formula & space group & functional & result \\
\hline
WLa6O12 & R-3 & DFT-r2SCAN & Fröhlich polaron constant α of conduction electrons 9.44; mean longitudinal optical phonon energy 65 meV \\
Al6Ge5 & R-3c & DFT-r2SCAN & Fröhlich polaron constant α of conduction electrons 0.119; polaron binding energy for electrons 2.5 meV; effective mass of the electron polaron 0.22 mₑ; hole Fröhlich coupling constant 0.190; polaron binding energy for holes 3.7 meV; mean longitudinal optical phonon energy 21 meV \\
NaGeTaO5 & C2/c & DFT-r2SCAN & Fröhlich polaron constant α of conduction electrons 3.14; polaron binding energy for electrons 211 meV; effective mass of the electron polaron 1.5 mₑ; hole Fröhlich coupling constant 9.00; mean longitudinal optical phonon energy 64 meV \\
Sr2BN2I & P21/m & DFT-r2SCAN & Fröhlich polaron constant α of conduction electrons 2.05; polaron binding energy for electrons 64 meV; effective mass of the electron polaron 0.54 mₑ; hole Fröhlich coupling constant 7.38; mean longitudinal optical phonon energy 31 meV \\
Ba3MgTa2O9 & P-3m1 & DFT-r2SCAN & Fröhlich polaron constant α of conduction electrons 2.58; polaron binding energy for electrons 185 meV; effective mass of the electron polaron 1.4 mₑ; hole Fröhlich coupling constant 3.89; polaron binding energy for holes 285 meV; m* (hole polaron) 5.0 mₑ \\
BaSbO2Cl & Cmcm & DFT-r2SCAN & Fröhlich polaron constant α of conduction electrons 2.95; polaron binding energy for electrons 126 meV; effective mass of the electron polaron 1.5 mₑ; mean longitudinal optical phonon energy 42 meV \\
ScYLa2S6 & P21/c & DFT-r2SCAN & Fröhlich polaron constant α of conduction electrons 2.24; polaron binding energy for electrons 85 meV; effective mass of the electron polaron 1.9 mₑ; hole Fröhlich coupling constant 1.63; polaron binding energy for holes 62 meV; m* (hole polaron) 0.84 mₑ \\
orthorhombic Ba2SiO4 & Pnma & DFT-r2SCAN & Fröhlich polaron constant α of conduction electrons 3.66; polaron binding energy for electrons 170 meV; effective mass of the electron polaron 1.7 mₑ; hole Fröhlich coupling constant 10.1; mean longitudinal optical phonon energy 44 meV \\
LaY3O6 & Ia-3 & DFT-r2SCAN & Fröhlich polaron constant α of conduction electrons 2.11; polaron binding energy for electrons 145 meV; effective mass of the electron polaron 0.85 mₑ; mean longitudinal optical phonon energy 67 meV \\
Sr4O3F2 & C2/m & DFT-r2SCAN & Fröhlich polaron constant α of conduction electrons 2.98; polaron binding energy for electrons 164 meV; effective mass of the electron polaron 0.98 mₑ; mean longitudinal optical phonon energy 53 meV \\
Ba2PN3 & P-1 & DFT-r2SCAN & Fröhlich polaron constant α of conduction electrons 2.45; polaron binding energy for electrons 112 meV; effective mass of the electron polaron 1.2 mₑ; mean longitudinal optical phonon energy 45 meV \\
SnPtSe & Pca21 & DFT-r2SCAN & Fröhlich polaron constant α of conduction electrons 0.130; polaron binding energy for electrons 2.6 meV; effective mass of the electron polaron 0.17 mₑ; mean longitudinal optical phonon energy 20 meV \\